We ran PET-MAD-S 1.6 (machine-learned potential) on In₇AlAs₂Sb₆ (Pm) and found that its unit-cell volume is 520.0 Å³, its number of formula units Z is 1 and its volume per atom is 32.50 Å³.
When MgHgSi₂S₅O (P1) is calculated with WC, the unit-cell volume is 174.9 Å³ and the number of formula units Z is 1.